When MnFe in P4/mmm is calculated with r2SCAN, the volume of the unit cell is 25.36 Å³ and the number of formula units Z is 1.

When antifluorite Na2O is calculated with r2SCAN, the volume of the unit cell is 168.6 Å³ and the number of atoms in the cell is 12.

We ran r2SCAN on Bi2HgIrO8 in Cmmm and found that its volume of the unit cell is 330.0 Å³ and its number of formula units Z is 2.

We ran SevenNet-0 (machine-learned potential) on HfCuCd in P-62m (remark: doubtful: it relaxed to a cell whose proportions differ from the given one's by over 8%) and found that its volume of the unit cell (9 atoms) is 162.1 Å³.

We ran vdW-DF3-opt2 on MnGeAs2 in I-42d and found that its volume of the unit cell (Z = 4) is 368.8 Å³.

We ran PBE on fluorite-type LaH2 in Fm-3m and found that its volume of the unit cell (12 atoms) is 181.5 Å³.

We ran HISS on MgCdSSe in P63mc and found that its volume of the unit cell (8 atoms) is 204.0 Å³.

We ran HSE06 on Cd2Zn2SSe3 in P-421m and found that its volume of the unit cell is 400.7 Å³ and its number of atoms in the cell is 16.